Computed values

At the r2SCAN+rVV10 shifted to the HSE06 gap level, C₁₅H₁₇AuBrN₅ (P1̄, triclinic) shows an index of refraction at 589 nm along a principal axis tilted 38° from a of 1.74, a refractive index at 589 nm in a direction 26° from the b axis of 1.80 and a principal index of refraction at λ = 589 nm with vibration direction 21° from c of 1.90. At the r2SCAN+rVV10 shifted to the HSE06 gap level, thallium tin selenide (Tl₄SnSe₄) (P2₁/c, monoclinic) shows an index of refraction at 589 nm along a principal axis tilted 30° from a of 3.72, a n_b(589 nm) of 3.84 and a principal index of refraction at λ = 589 nm with vibration direction 42° from c of 3.92. According to r2SCAN shifted to the HSE06 gap, ZnBeS2 (Cm) has a n_b(589 nm) of 2.32, an index of refraction along a at a wavelength of 589 nm of 2.33 and a refractive index at 589 nm normal to the ab plane of 2.36. According to r2SCAN shifted to the HSE06 gap, sodium uranium nitride (Na₂UN₃) (C2/m, monoclinic) has a n_b(589 nm) of 0.94, a principal index of refraction at λ = 589 nm with vibration direction 45° from c of 2.22 and an index of refraction at 589 nm along a principal axis tilted 29° from a of 3.36. At the r2SCAN+rVV10 shifted to the HSE06 gap level, PaOBr (C2/m, monoclinic) shows a refractive index at 589 nm for light polarized nearly perpendicular to the ab plane of 1.62, a refractive index at 589 nm in a direction 31° from the b axis of 2.46 and an index of refraction at 589 nm along a principal axis tilted 30° from a of 3.94. According to r2SCAN+U+rVV10 shifted to the HSE06 gap, VTl₂Br₂Cl₄ (Immm, orthorhombic) has an index of refraction along a at a wavelength of 589 nm of 2.75, a n_b(589 nm) of 2.51 and a refractive index for 589 nm light polarised parallel to the c-axis of 2.66. According to r2SCAN+U shifted to the HSE06 gap, FeGd₂SbO₇ (Imma, orthorhombic) has an index of refraction along a at a wavelength of 589 nm of 2.15, a n_b(589 nm) of 2.08 and a refractive index for 589 nm light polarised parallel to the c-axis of 2.10. According to r2SCAN shifted to the HSE06 gap, K₂GeI₆O₁₈ (R3̄, rhombohedral) has a refractive index perpendicular to the c axis at 589 nm of 2.04 and a refractive index for 589 nm light polarised parallel to the c-axis of 2.11. At the r2SCAN+rVV10 shifted to the HSE06 gap level, C₁₀H₁₃N₃O (P1̄, triclinic) shows a principal index of refraction at λ = 589 nm with vibration direction 37° from c of 1.55, a refractive index at 589 nm in a direction 26° from the b axis of 1.73 and an index of refraction at 589 nm along a principal axis tilted 35° from a of 1.93. At the r2SCAN+rVV10 shifted to the HSE06 gap level, tin telluride (Sn₂Te₅) (C2/m, monoclinic) shows an index of refraction at 589 nm along a principal axis tilted 11° from a of 4.47, a n_b(589 nm) of 5.30 and a principal index of refraction at λ = 589 nm with vibration direction 24° from c of 4.02. At the r2SCAN shifted to the HSE06 gap level, rubidium platinum iridium oxide (RbPtIrO₆) (P312, trigonal) shows a refractive index perpendicular to the c axis at 589 nm of 4.52 and a refractive index for 589 nm light polarised parallel to the c-axis of 2.38. At the r2SCAN+rVV10 shifted to the HSE06 gap level, C₆H₆Br₂Cl₂CuN₄ (C2/c, monoclinic) shows a refractive index at 589 nm in a direction 5° from the b axis of 1.81, a principal index of refraction at λ = 589 nm with vibration direction 10° from c of 1.81 and a RI at 589 nm (almost normal to the bc plane) of 1.99. According to r2SCAN+rVV10 shifted to the HSE06 gap, silver rhenium chloride (Ag₃ReCl₇) (Cm, monoclinic) has an index of refraction at 589 nm along a principal axis tilted 3° from a of 2.10, a refractive index at 589 nm in a direction 8° from the b axis of 2.15 and a refractive index at 589 nm for light polarized nearly perpendicular to the ab plane of 2.20. According to r2SCAN shifted to the HSE06 gap, NaSi₃As₃ (Pbam, orthorhombic) has an index of refraction along a at a wavelength of 589 nm of 3.45, a n_b(589 nm) of 3.28 and a refractive index for 589 nm light polarised parallel to the c-axis of 3.59. According to r2SCAN+U shifted to the HSE06 gap, FeMg₂SbO₆ (R3, rhombohedral) has a refractive index perpendicular to the c axis at 589 nm of 2.00 and a refractive index for 589 nm light polarised parallel to the c-axis of 1.98. According to r2SCAN+U shifted to the HSE06 gap, NiGa2SnO6 (R3) has a refractive index perpendicular to the c axis at 589 nm of 2.02 and a refractive index for 589 nm light polarised parallel to the c-axis of 1.99.